DFT results

When As2 Ge5 Te8 (P-3m1) is calculated with r2SCAN+rVV10, the ρ_calc is 6.33 g/cc, the E_hull (compound itself excluded from the hull) is 24 meV/atom, the cohesive energy (E_coh) is 3.11 eV atom⁻¹ and the density of states at the Fermi energy is 0.00 per eV per atom. When it is measured, the density is 6.3 g/cm³ (trigonal, X-ray density). We ran DFT (PBE) on Ag1 Cs3 O1 (P6_3/mmc) and found that its ρ_calc is 3.95 g/cc, its E_hull (compound itself excluded from the hull) is 13 meV/atom and its cohesive energy (E_coh) is 2.17 eV atom⁻¹. We ran r2SCAN+U on B1 Ba1 Fe1 O4 (P6_3) and found that its ρ_calc is 4.74 g/cc. We ran r2SCAN+U on Mn4 O5 V1 (C2/m) and found that its ρ_calc is 5.41 g/cc and its E_hull (compound itself excluded from the hull) is 26 meV/atom. We ran r2SCAN+rVV10 on Ga1 Ge1 Ni6 (P-6m2) and found that its ρ_calc is 9.40 g/cc, its E_hull (compound itself excluded from the hull) is 26 meV/atom, its cohesive energy (E_coh) is 4.82 eV atom⁻¹ and its density of states at the Fermi energy is 0.84 per eV per atom. We ran DFT (r2SCAN) on Pd2PtZn3 (Cmmm) and found that its ρ_calc is 11.95 g/cc, its E_hull (compound itself excluded from the hull) is 0 meV/atom, its cohesive energy (E_coh) is 3.66 eV atom⁻¹ and its density of states at the Fermi energy is 0.20 per eV per atom. When F25 Fe5 Mn1 Zr2 (Pmm2) is calculated with DFT (r2SCAN), the ρ_calc is 3.20 g/cc, the E_hull (compound itself excluded from the hull) is 68 meV/atom, the cohesive energy (E_coh) is 4.83 eV atom⁻¹ and the density of states at the Fermi energy is 0.29 per eV per atom. When H4 La1 Pd2 Sr1 (P4/mmm) is calculated with DFT (r2SCAN), the ρ_calc is 6.66 g/cc, the E_hull (compound itself excluded from the hull) is 74 meV/atom, the cohesive energy (E_coh) is 3.52 eV atom⁻¹ and the density of states at the Fermi energy is 0.24 per eV per atom.